- KCaHf2O6 in Cmmm: GAM cell volume V (Z = 2) 280.6 Å³, volume per atom 14.03 Å³
- Cd5Se4Te in I-4: PBEsol unit cell volume 584.7 Å³, number of atoms in the cell 20
- Pu2Ga3Al in P6_3/mmc: r2SCAN unit cell volume 234.1 Å³, number of formula units Z 2
- MgGeO3 in P2_1/m: rev-vdW-DF2 volume of the unit cell 122.5 Å³, number of formula units Z 2
- Ti4InC2As in P-6m2: PET-OMAD-S (machine-learned potential) unit-cell volume (8 atoms) 110.4 Å³, volume per atom 13.79 Å³
- Cs4B2S5 in Cm: r2SCAN+rVV10 unit-cell volume 738.3 Å³, number of formula units Z 2
- PbPt2I6 in C2/m: r2SCAN+rVV10 unit cell volume (18 atoms) 692.5 Å³
- Rb3TaSe4 in I-43m: SCAN unit cell volume 571.8 Å³, number of formula units Z 2